First-principles data

r2SCAN with HSE06 band edges predicts that Sn on Bi's site in Bi3InMo2O12 [C2/c] (site 4e at 0 0.16 0.25) has an emission width at 300 K (electron capture at charge 0) of 0.56 eV.

HSE06 gives Cl on O's site in Lu2O3 [Ia-3] an emission width at 300 K (hole capture at charge 0) of 0.67 eV.